Calculated properties

PBE gives BaCaSn2O6 (Fm-3m) a unit cell volume (40 atoms) of 558.7 Å³.
r2SCAN gives NiInGe (F4̄3m) a unit cell volume (Z = 4) of 208.4 Å³.
r2SCAN+U predicts that Cs₃UF₆ (C2/m) has a conventional cell volume of 510.0 Å³, a number of atoms in the cell of 20 and a volume per atom of 25.50 Å³.
r2SCAN+rVV10 predicts that Ba2LaInSe4 (P2/m) has a unit cell volume of 264.8 Å³ and a number of formula units Z of 1.
PBEsol gives ZnSiAs₂ (R3m) a unit-cell volume (hexagonal axes, 12 atoms) of 260.0 Å³ and a volume per atom of 21.66 Å³.
optB88-vdW predicts that Pr3Ga3Ge2O10S3 (P-62c) has a conventional cell volume (42 atoms) of 663.2 Å³.
LDA gives GaSeBr (P2₁/m) a cell volume V (6 atoms) of 159.4 Å³ and a volume per atom of 26.57 Å³.
r2SCAN predicts that Zn₃V₂O₈ (Cmce) has a cell volume V (Z = 4) of 575.6 Å³.